Computed values

cubic YZn(100)/orthorhombic SrHfO3(101) junction by r2SCAN+rVV10 -> shortest film–substrate distance 2.30 Å, dipole potential step across the interface 1.36 eV
fcc Ni(100)/α-B6O(01-12) junction by r2SCAN+rVV10 -> shortest film–substrate distance 1.91 Å, dipole potential step across the interface 0.05 eV
cubic Laves phase NdMg2(111)/hexagonal K3Sb(0001) junction by r2SCAN+rVV10 -> shortest film–substrate distance 3.32 Å, dipole potential step across the interface 1.93 eV
body-centered cubic W(100)/cubic RbH(100) junction by r2SCAN+rVV10 -> shortest film–substrate distance 1.80 Å, dipole potential step across the interface 3.98 eV
cubic SrTl(110)/wurtzite-derived Zn2PN3(100) junction, coincidence cell 2 by r2SCAN+rVV10 -> shortest film–substrate distance 2.54 Å, dipole potential step across the interface -1.09 eV
tetragonal CoPt(001)/tetragonal BaHfN2(001) junction by r2SCAN+rVV10 -> shortest film–substrate distance 3.16 Å, dipole potential step across the interface 2.99 eV
I41/amd Mo2N(001) on Pnma SrSnO3(010) by r2SCAN+rVV10 -> shortest film–substrate distance 2.15 Å, dipole potential step across the interface 0.0144 eV
hexagonal Mg(10-11)/monoclinic Y2SiO5(10-1) junction by r2SCAN+rVV10 -> shortest film–substrate distance 2.01 Å, dipole potential step across the interface 0.959 eV